Simulation summary

Q: What does DFT-r2SCAN give for BaCuPb2 (space group Cmcm)?
A: The volume of the unit cell is 473.8 Å³ and the number of formula units Z is 4.

Task: estimate the r2SCAN+U+rVV10 result for NiMo2O7 (space group P-1, triclinic).
Answer: cell volume V 237.4 Å³ and number of formula units Z 2